{"formula": "AcMn₂O₆Sn", "sg": "P1, #1", "xc": "hybrid DFT (HSE06)", "sizes of the largest moments within atomic spheres (Mn) [μB]": 4.11}
{"formula": "Ta(110) [Im-3m]/InSb(110) [F-43m] interface", "xc": "r2SCAN+rVV10", "remark": "this method failed a lab check: work of separation", "work of separation [J/m²]": 2.37}
{"formula": "Al₂GaP₂Sb", "sg": "I-4m2, #119", "case": "+2% (001) biaxial strain", "xc": "DFT (PBEsol)", "lowest optical phonon at the zone centre (negative if imaginary) [cm⁻¹]": 72.79, "mean lattice thermal conductivity at 300 K [W/(m K)]": 23.01, "lattice thermal conductivity across the c axis at 300 K [W/(m K)]": 27.22, "mean lattice thermal conductivity at 300 K with a single isotope of each element [W/(m K)]": 23.60}
{"formula": "CuIn₈Y₂", "sg": "P4/mmm, #123", "xc": "DFT (r2SCAN)", "electrons per atom (filled shells, Y 4d)": 2.4, "band centre from the Fermi level (filled shells, Y 4d) [eV]": -2.36, "electrons per atom (filled shells, Cu 3d)": 9.7, "band centre from the Fermi level (filled shells, Cu 3d) [eV]": -3.66, "electrons per atom (filled shells, In 5s)": 1.1, "band centre from the Fermi level (filled shells, In 5s) [eV]": -5.66}
{"formula": "KCoRhSe3", "sg": "P21/m", "xc": "hybrid DFT (HSE06)", "calculated band gap [eV]": 1.74}
{"formula": "Al₈Cr₄Dy", "sg": "I4/mmm, #139", "xc": "DFT (r2SCAN)", "resistivity times mean free path along worst axis [×10⁻¹⁶ Ω m²]": 60.4}
{"formula": "Cl₈Li₂Mg₃", "sg": "C2/m, #12", "xc": "DFT (r2SCAN)", "hole mass (at 20° from the normal to the bc plane) [m_e]": 0.96, "hole mass (along b) [m_e]": 4.8, "hole mass (at 20° from c) [m_e]": 8.6}
{"formula": "FeB-type LaSi", "sg": "Pnma", "experimental value": "formation enthalpy -0.65 eV/atom (298 K)", "xc": "r2SCAN+rVV10", "formation energy [eV/atom]": -0.81}
{"formula": "GaNSc₃", "sg": "Pm-3m, #221", "xc": "DFT (r2SCAN)", "highest mode slope [cm-1/GPa]": 8.3, "highest mode Gruneisen parameter": 1.85, "least Gruneisen parameter of modes from 50 cm-1": 0.8, "bulk modulus [GPa]": 119}
{"formula": "HfTiAg", "sg": "P4/nmm", "xc": "DFT (r2SCAN)", "electrons per atom (filled shells, Hf 5d)": 3.1, "band centre from the Fermi level (filled shells, Hf 5d) [eV]": -1.78, "electrons per atom (filled shells, Ti 3d)": 2.9, "band centre from the Fermi level (filled shells, Ti 3d) [eV]": -1.19, "electrons per atom (filled shells, Ag 4d)": 9.7, "band centre from the Fermi level (filled shells, Ag 4d) [eV]": -5.45}
{"formula": "KY3F10", "sg": "Fm-3m", "xc": "DFT (r2SCAN)", "elastic constant (C11) [GPa]": 152, "elastic constant (C12) [GPa]": 65.1, "elastic constant (C44) [GPa]": 47.9}
{"formula": "B₁₀CaGd₂O₁₉", "sg": "C2, #5", "xc": "DFT (r2SCAN)", "magnetic moment [μB/atom]": 0.44}
{"formula": "SrS(100) [Fm-3m]/BN(110) [F-43m] interface", "xc": "r2SCAN+rVV10", "work of separation [J/m²]": 0.343, "shortest distance across [Å]": 3.09, "interface dipole [eV]": -0.242}
{"formula": "Br₆InIr", "sg": "C2, #5", "xc": "r2SCAN+rVV10", "band centre from the valence band top (filled shells, Br 4p) [eV]": -2.74}
{"formula": "cubic rubidium manganese trichloride", "experimental value": "Néel temperature 112.5 K (cubic, high-pressure phase), Curie-Weiss temperature -263 K (cubic, high-pressure phase)", "xc": "r2SCAN+U", "Neel temperature [K]": 91, "mean field temperature [K]": 132, "Curie Weiss temperature [K]": -165, "magnon bandwidth [meV]": 14, "fastest magnon speed [km/s]": 6.0}
{"formula": "ilmenite-type nickel titanate", "xc": "r2SCAN+U", "hole mass (in the ab plane) [m_e]": 7.2, "hole mass (along c) [m_e]": 32}
{"formula": "Ba₄ORbSb₃(100)", "sg": "I4/mcm, #140", "case": "top layer 2 Ba, then Sb", "xc": "r2SCAN+rVV10", "calculated gap at face [eV]": 0.94}
{"formula": "rutile magnesium fluoride", "sg": "P4₂/mnm, #136", "case": "+2% (110) biaxial strain", "experimental value": "unstrained MgF2 (P42/mnm): refractive index 1.35 (infrared); unstrained MgF2 (rutile, P42/mnm): electronic permittivity 1.91", "xc": "r2SCAN+D3(BJ)-ATM", "mean electronic relative permittivity": 1.946, "long-wavelength refractive index (mean over directions)": 1.395}
{"formula": "Mn₃Pt(10-10)", "sg": "P6₃/mmc, #194", "xc": "DFT (r2SCAN)", "work function [eV]": 4.59}
{"formula": "B20-type manganese monogermanide", "case": "isolated Se impurity", "xc": "DFT (r2SCAN)", "remark": "it replaces Ge; with a chemical potential of 0.0 eV for the replaced atom", "heat of solution from its element [eV]": 0.10}
{"formula": "La2Pd5Si3", "sg": "Cmc21", "xc": "DFT (r2SCAN)", "states at the Fermi level per eV per atom of its element (La 5d)": 0.84, "states at the Fermi level per eV per atom of its element (La 4f)": 0.090, "states at the Fermi level per eV per atom of its element (Pd 4d)": 0.28, "states at the Fermi level per eV per atom of its element (Si 3p)": 0.60}
{"formula": "cesium hexafluorostannate (Cs₂SnF₆)", "sg": "P-3m1, #164", "xc": "DFT (r2SCAN)", "bulk modulus [GPa]": 25}
{"formula": "InTe(111) [Fm-3m]/CaAl₄O₇(110) [C2/c] interface", "xc": "r2SCAN+rVV10", "shortest distance across [Å]": 2.17, "interface dipole [eV]": 0.39}
{"formula": "NScTi₂", "sg": "Cmmm, #65", "xc": "DFT (r2SCAN)", "elastic constant (C11) [GPa]": 212, "elastic constant (C12) [GPa]": 86.9, "elastic constant (C13) [GPa]": 63.8, "elastic constant (C22) [GPa]": 258, "elastic constant (C23) [GPa]": 39.1, "elastic constant (C33) [GPa]": 282}